DFT results

BLYP run on TaPt3 (space group Pm-3m) finished: cell volume V = 66.89 Å³, number of atoms in the cell = 4
r2SCAN run on moganite (SiO2) (space group C2/c) finished: cell volume V = 455.7 Å³, number of atoms in the cell = 36